According to DFT-r2SCAN, L12 Fe3Ga in Pm-3m has a magnetic moment of 7.26 μB per formula unit. At the HSEsol level, Yb2CoNi3Si4 in C222 (remark: another spin order may be lower) shows a magnetic moment of 2.40 μB per formula unit. At the DFT-HSE06 level, BaCdAl4O8 in Imm2 shows a magnetic moment of 0.00 μB per formula unit. According to PBEsol+SOC, cubic CoGeMn2 in F-43m (remark: doubtful: the result may owe much to the strain of another method's geometry) has a magnetic moment of 2.93 μB per formula unit. At the DFT-HSE06 level, KGaB2O5 in C2 shows a magnetic moment of 0.00 μB per formula unit. At the DFT-r2SCAN level, Hg2CdTe2Se in Cmc21 shows a magnetic moment of 0.00 μB per formula unit. According to DFT-r2SCAN, orthorhombic Se8ThY6 in Cmmm has a magnetic moment of 0.00 μB per formula unit. According to DFT-PBEsol, tetragonal CdMn2O4Zn in I-42m (remark: not the ground state) has a magnetic moment of 9.87 μB per formula unit.